Computed values

We ran a search for hops corrected in HSE06 (with a learned potential, which alone relaxed some or all structures) on rhombohedral Ti<sub>8</sub>O<sub>13</sub> in R-3 and found that its copper interstitial migration energy along the most favorable pathway (HSE06) is 0.83 eV.
We ran HSE06 (on a learned potential's structures, which DFT didn't relax again where its forces were small, with any size correction from that potential's own relaxations, and in HSE06's lattice) on cubic NaBaHfTaO<sub>6</sub> in F-43m (ion: Cu, by: interstitial, directions: 1) and found that its copper interstitial migration energy along the most favorable pathway (HSE06) is 2.73 eV.